DFT results

In2AuTi (P4/mmm)
functional: HISS+SOC
unit cell volume: 75.17 Å³
number of formula units Z: 1

Sn4PbSe5 (I4/mmm)
functional: PET-OMat-S (machine-learned potential)
unit cell volume: 565.4 Å³
number of formula units Z: 2

SnSrBa (F-43m)
functional: PET-OMat-S (machine-learned potential)
unit cell volume (Z = 4): 561.2 Å³

VTa6C7 (Immm)
functional: DFT-r2SCAN
unit cell volume: 303.8 Å³
number of formula units Z: 2

Ni2LaPO (Cmcm)
functional: DFT-HSE06
unit cell volume (Z = 4): 272.5 Å³

Bi8Cu2LiSb (P3m1)
functional: r2SCAN+rVV10
unit cell volume: 354.4 Å³
number of formula units Z: 1

ZnCdS2 (P-4m2)
functional: DFT-r2SCAN
unit cell volume (4 atoms): 88.91 Å³

Ne2Tl2Ca7O8 (P-3m1)
functional: r2SCAN+rVV10
unit cell volume: 304.9 Å³
number of formula units Z: 1

Ba2In6Ge3 (P-62m)
functional: DFT-r2SCAN
unit cell volume: 312.0 Å³
number of atoms in the cell: 11

AlSHSe (Cm)
functional: r2SCAN+rVV10
unit cell volume (8 atoms): 161.8 Å³

Y2CuHfO6 (Ibca)
functional: DFT-r2SCAN
unit cell volume (Z = 8): 1056 Å³
volume per atom: 13.20 Å³

LiBC (P6_3/mmc)
functional: PET-MAD-S 1.6 (machine-learned potential)
unit cell volume: 45.20 Å³
number of formula units Z: 2
volume per atom: 7.533 Å³

AlGa5N2P4 (P3m1)
functional: SG4
unit cell volume: 204.0 Å³
number of formula units Z: 1

perovskite SnBaO3
functional: rigid-ion Morse (force field)
unit cell volume (5 atoms): 70.20 Å³

NiWB2 (Pm)
functional: DFT-r2SCAN
unit cell volume (4 atoms): 37.14 Å³

GaPt2Mg (I4/mmm)
functional: DFT-PBEsol
unit cell volume: 118.3 Å³
number of formula units Z: 2
volume per atom: 14.79 Å³

YScGaN3 (P3m1)
functional: MACE-MPA-0 (machine-learned potential)
unit cell volume: 142.7 Å³
number of formula units Z: 2

Ga4AlP5 (R3m)
functional: GFN1-xTB (tight binding)
unit cell volume (hexagonal axes): 668.1 Å³
number of formula units Z: 3

MnGdO4 (P4/nmm)
functional: r2SCAN+U
unit cell volume: 137.8 Å³
number of atoms in the cell: 12

hexagonal FeGe (P6/mmm)
functional: DFT-PBE
unit cell volume: 86.28 Å³
number of formula units Z: 3

CuGePSe (R3m)
functional: DFT-r2SCAN
unit cell volume (hexagonal axes): 244.1 Å³
number of atoms in the cell: 12
volume per atom: 20.34 Å³

SiC (P4_2/mnm)
functional: DFT-r2SCAN
unit cell volume: 86.08 Å³
number of formula units Z: 4

CaIr3Si7 (R-3c)
functional: DFT-r2SCAN
unit cell volume (hexagonal axes): 1001 Å³
number of atoms in the cell: 66

La4SbSe2S (Fmmm)
functional: SevenNet-l3i5 (machine-learned potential)
unit cell volume: 1881 Å³
number of atoms in the cell: 64